Simulation summary

K2PdH4 (I4/mmm, no. 139)
functional: rev-vdW-DF2
density: 2.45 g cm⁻³
formation energy ΔE_cp relative to the most competing phases: -27 meV/atom

RbSc2F7 (I4/mmm, no. 139)
functional: r2SCAN+rVV10
density: 3.90 g cm⁻³
formation energy ΔE_cp relative to the most competing phases: 100 meV/atom
cohesive energy: 5.55 eV atom⁻¹

KLuTa2O7 (I-4m2, no. 119)
functional: r2SCAN
density: 7.69 g cm⁻³
formation energy ΔE_cp relative to the most competing phases: 61 meV/atom
cohesive energy: 6.92 eV atom⁻¹

CrB-type ScSi (Cmcm)
functional: r2SCAN
density: 3.35 g cm⁻³
formation energy ΔE_cp relative to the most competing phases: -78 meV/atom
cohesive energy: 5.22 eV atom⁻¹
total density of states (TDOS) at E_F: 0.49 per eV per atom
lab value: density = 3.36 g/cm³ (CrB type)

YbNiH5 (Immm)
functional: r2SCAN
density: 7.21 g cm⁻³
cohesive energy: 3.01 eV atom⁻¹
total density of states (TDOS) at E_F: 0.464 per eV per atom

CaFeSbI7 (P-1, no. 2)
functional: r2SCAN+rVV10
density: 4.75 g cm⁻³
formation energy ΔE_cp relative to the most competing phases: 66 meV/atom
cohesive energy: 2.75 eV atom⁻¹

Sr2CrTcO6 (C2/m)
functional: r2SCAN+U
density: 5.90 g cm⁻³
formation energy ΔE_cp relative to the most competing phases: -51 meV/atom
total density of states (TDOS) at E_F: 0.29 per eV per atom

CsCl-type ScAg
functional: PBEsol
density: 6.545 g cm⁻³
mean nearest-neighbor separation: 2.931 Å
a: 3.385 Å
average of the 8 shortest interatomic distances from the Ag site: 2.931 Å
lab value: a = 3.412 Å (CsCl type, 298 K)